DFT results

At the r2SCAN, harmonic level, TaNiGa [Cmcm] shows a max. phonon freq. (r2SCAN) of 357 cm^-1, an ω_min at cell-doubling q-points (r2SCAN, negative if imaginary) of 62 cm^-1, a ratio of the frequencies just above and just below the lowest phonon gap in r2SCAN (1 for a gapless spectrum) of 1, an RMS displacement of Ni along one axis at 0 K (r2SCAN) of 0.0404 Å, a Ni phonon band center from r2SCAN of 201 cm^-1 and a mean force constant of Ni (r2SCAN) of 155 N/m.

According to r2SCAN, harmonic, TlPaO3 [Pm-3m] has a max. phonon freq. (r2SCAN) of 798 cm^-1, an ω_min at cell-doubling q-points (r2SCAN, negative if imaginary) of 43 cm^-1, a ratio of the frequencies just above and just below the lowest phonon gap in r2SCAN (1 for a gapless spectrum) of 1.56 and an octahedral tilt mode frequency (r2SCAN, negative if imaginary) of 76 cm^-1.

According to r2SCAN, harmonic, BaGa2GeSe6 [P1] has a max. phonon freq. (r2SCAN) of 300 cm^-1, an ω_min at cell-doubling q-points (r2SCAN, negative if imaginary) of 22 cm^-1, a ratio of the frequencies just above and just below the lowest phonon gap in r2SCAN (1 for a gapless spectrum) of 1.32 and a harmonic ρc_v(298 K) from r2SCAN of 1.436 MJ/(m³·K).

At the r2SCAN, harmonic level, Hf2N [P42/mnm] shows a max. phonon freq. (r2SCAN) of 562 cm^-1, an ω_min at cell-doubling q-points (r2SCAN, negative if imaginary) of 71 cm^-1 and a ratio of the upper to the lower edge of the first phononic band gap (r2SCAN, 1 if gapless) of 2.104.

At the r2SCAN, harmonic level, ScGeSi [Cmcm] shows a max. phonon freq. (r2SCAN) of 435 cm^-1, an ω_min at cell-doubling q-points (r2SCAN, negative if imaginary) of 65 cm^-1, a ratio of the frequencies just above and just below the lowest phonon gap in r2SCAN (1 for a gapless spectrum) of 1, an RMS displacement of Ge along one axis at 0 K (r2SCAN) of 0.0431 Å, a Ge phonon band center from r2SCAN of 136 cm^-1 and a mean force constant of Ge (r2SCAN) of 84 N/m.